At the r2SCAN level, CaLa3Al8 (R3m) shows a bulk modulus B_0 of 67 GPa.
According to r2SCAN, GeSi2O6 (C2/c) (calculated at 300 K) has a third-order force as a percentage of the second-order force for classical thermal displacements of 13.
At the r2SCAN level, Ti7VN8 (Fm-3m) (remark: metallic, and in good metals electrons carry most of the heat) shows a bulk modulus divided by modulus of rigidity of 1.44, a longitudinal sound velocity of 10.1 km/s, a transverse speed of sound of 6.06 km/s, an average sound velocity of 6.70 km/s, a Debye temperature T_D of 944 K and an amorphous limit of the lattice thermal conductivity of 2.8 W/m-K.
At the r2SCAN+SOC level, the (100) surface of YRh2B2C (I4/mmm) (3.7 Å film) (remark: doubtful: it includes the strain energy of another functional's geometry) shows a surface energy γ of 1.98 J/m².
At the HSE06 level, Na2SnGe2O6(OH)2 (P-1) shows a calculated band gap of 4.84 eV.
According to r2SCAN, Ba2CuTaO6 (Fm-3m) has a 1D u_rms(Ba) at 298 K of 0.070 Å, a 1D u_rms(Cu) at 298 K of 0.060 Å, a 1D u_rms(Ta) at 298 K of 0.054 Å and a 1D u_rms(O) at 298 K of 0.078 Å.
At the r2SCAN level, BaScZn2 (P4/mmm) shows a reflectivity (450 nm) of 49 %, a reflectivity (550 nm) of 56 %, a reflectivity (633 nm) of 53 % and a reflectivity (650 nm) of 54 %.
At the r2SCAN level, Sc2TiO5 (Cmc21) shows a low-frequency dielectric constant of 18.7.